CoAl by DFT (r2SCAN) => reaction volume change ΔV/V0 (elements → compound) -15.1 %, heat of formation -104.4 kJ/mol, signed distance to the convex hull of competing phases (negative if stable) -48 kJ/mol
AuSn4 with cobalt occupying 1 out of 4 gold sites and lead occupying 2 out of 16 tin sites by DFT (r2SCAN) => reaction volume change ΔV/V0 (elements → compound) -1.72 %, heat of formation -0.0534 eV/atom, signed distance to the convex hull of competing phases (negative if stable) 0.0250 eV/atom